hexagonal perovskite Ba5Ta4O15(0001) contacted by fcc Al(111)
functional: r²SCAN+rVV10 with HSE06 band edges
remark: this method failed a lab check: a barrier's change between two metals on one substrate
φBn: 0.45 eV
φBp: 3.90 eV

hexagonal WSe2(0001) contacted by 1T-PdTe2(0001)
functional: r²SCAN+rVV10 with HSE06 band edges
remark: this method failed a lab check: a barrier's change between two metals on one substrate
φBn: 1.06 eV
φBp: 0.36 eV

HfSi2 contact to Ga2AsP(001)
functional: r²SCAN with HSE06 band edges
remark: this method failed a lab check: a barrier's change between two contacts on one III–V crystal; this method failed a lab check: a barrier's change between two nitrides or other such compounds on Si or Ge
φBn: 1.15 eV
φBp: 0.66 eV

CaSi2 on 6H-SiC(0001)
functional: r²SCAN with HSE06 band edges
remark: this method failed its lab check
φBn: 0.75 eV
φBp: 2.16 eV